Computed values

Task: estimate the DFT (r2SCAN) result for ordered Ga0.5Al0.5N (#156).
Answer: unit cell volume (4 atoms) 44.32 Å³

Task: estimate the DFT (r2SCAN) result for Ga3InP2Sb2 (#115).
Answer: conventional cell volume 205.2 Å³ and number of atoms in the cell 8

Q: What does DFT (r2SCAN) give for Ba2B6O9(OH)4 (P21)?
A: The unit cell volume is 499.5 Å³ and the number of formula units Z is 2.

Task: estimate the DFT (r2SCAN) result for antiperovskite MgCo3C (Pm-3m).
Answer: unit-cell volume 53.45 Å³ and number of atoms in the cell 5

Task: estimate the PET-OMat-S (machine-learned potential) result for Nb4Sn4BiSb3 (I4mm).
Answer: unit cell volume (24 atoms) 541.8 Å³

Q: What does r2SCAN+rVV10 give for ZnSnSb2 (I-42d)?
A: The volume of the conventional unit cell is 496.8 Å³ and the number of atoms in the cell is 16.

Q: What does r2SCAN+rVV10 give for CdTlK2Cl5 (#71)?
A: The unit cell volume is 535.5 Å³ and the number of atoms in the cell is 18.

Q: What does CHGNet 0.3.0 (machine-learned potential) give for Au2CuInSn (P3m1)?
A: The volume of the conventional unit cell is 105.0 Å³ and the number of formula units Z is 1.

Q: What does DFT (r2SCAN) give for ReCoCa2O6 (#14)?
A: The unit cell volume (Z = 2) is 227.8 Å³ and the volume per atom is 11.39 Å³.

Q: What does DFT (r2SCAN) give for Hf3NbZn8 (P3m1)?
A: The cell volume V is 189.4 Å³, the number of formula units Z is 1 and the volume per atom is 15.78 Å³.

Q: What does PET-OMAD-S (machine-learned potential) give for SrAsP (#33)?
A: The volume of the unit cell (12 atoms) is 336.8 Å³.

Q: What does DFT (LDA) give for VGaAg2Te4 (#82)?
A: The volume of the unit cell (Z = 2) is 458.4 Å³.

Task: estimate the DFT (r2SCAN) result for La5CuPb3 (P63/mcm).
Answer: conventional cell volume (18 atoms) 580.7 Å³

Q: What does PET-MAD-S 1.6 (machine-learned potential) give for Bi4Cd4CaSr (#10)?
A: The unit-cell volume (10 atoms) is 319.2 Å³.

Task: estimate the DFT-PBE result for cadmium metasilicate (CdSiO3) (#12).
Answer: conventional cell volume (Z = 4) 223.3 Å³

Q: What does DFT-PBEsol give for Ge2AlTaO6 (#25)?
A: The cell volume V (Z = 1) is 117.0 Å³.

Q: What does DFT (r2SCAN) give for LiCaAs (P4/nmm)?
A: The unit cell volume (6 atoms) is 124.2 Å³.

Q: What does DFT-PBE give for Mg2RbAsS (#119)?
A: The unit cell volume is 310.9 Å³ and the number of atoms in the cell is 10.

Q: What does PET-MAD-S 1.6 (machine-learned potential) give for CsHO (Cmc21)?
A: The cell volume is 220.0 Å³, the number of formula units Z is 4 and the volume per atom is 18.34 Å³.

Q: What does rVV10 give for C22H18O2 (#2)?
A: The cell volume V (Z = 2) is 756.1 Å³.

Task: estimate the r2SCAN+rVV10 result for InNaTe2 (#140).
Answer: unit cell volume 494.2 Å³, number of formula units Z 4 and volume per atom 30.89 Å³

Q: What does MACE-MPA-0 (machine-learned potential) give for La8As5S3 (#166)?
A: The volume of the unit cell (hexagonal axes, Z = 3) is 1345 Å³ and the volume per atom is 28.03 Å³.

Q: What does DFT (r2SCAN) give for W2Ba3O6N2 (#166)?
A: The cell volume V (hexagonal axes) is 670.8 Å³, the number of atoms in the cell is 39 and the volume per atom is 17.20 Å³.

Task: estimate the DFT-PBEsol result for SiHfO4 (#125).
Answer: volume of the unit cell (Z = 2) 113.8 Å³